{"compound": "RaTa7O9", "space_group": "P4/mmm", "method": "r²SCAN", "unit-cell volume (Z = 1) [Å³]": 220.1}
{"compound": "TeSi3O8", "space_group": "C2", "method": "MACE-MPA-0 (machine-learned potential)", "unit-cell volume (24 atoms) [Å³]": 394.5}
{"compound": "SrEu2Al2Ge4", "space_group": "C2/m", "method": "r²SCAN", "unit-cell volume (18 atoms) [Å³]": 421.7}
{"compound": "GaSiTe", "space_group": "C2/m", "method": "SCAN+rVV10", "unit-cell volume (12 atoms) [Å³]": 317.2, "volume per atom [Å³]": 26.44}
{"compound": "In3P2As", "space_group": "C2", "method": "r²SCAN", "unit-cell volume [Å³]": 639.2, "number of formula units Z": 4, "volume per atom [Å³]": 26.63}
{"compound": "Fe3CoP2", "space_group": "Pmc21", "method": "r²SCAN", "unit-cell volume (12 atoms) [Å³]": 131.3}
{"compound": "CsCrSbO6", "space_group": "P21/m", "method": "r²SCAN", "unit-cell volume [Å³]": 323.3, "number of formula units Z": 2}
{"compound": "SrAlSi", "space_group": "P-6m2", "method": "PBEsol", "unit-cell volume [Å³]": 72.33, "number of formula units Z": 1}